First-principles data

- Pt4AgGe (P-1): r2SCAN meta-GGA cell volume V 749.3 Å³, number of atoms in the cell 48
- KSrTi2O6 (P4/mmm): DFT (PBEsol) cell volume V 118.8 Å³, number of atoms in the cell 10, volume per atom 11.88 Å³